Mn5Si3-type Ta5Si3
functional: r2SCAN, intrinsic part, bands filled at 300 K
r2SCAN SHC: -1054 ħ/e S/cm
collinear spin Hall conductivity from r2SCAN with spins parallel to the spin current: 72 ħ/e S/cm

BaAu5 [P6/mmm]
functional: r2SCAN, intrinsic part, bands filled at 300 K
r2SCAN SHC: 206 ħ/e S/cm
collinear spin Hall conductivity from r2SCAN with spins parallel to the spin current: 12 ħ/e S/cm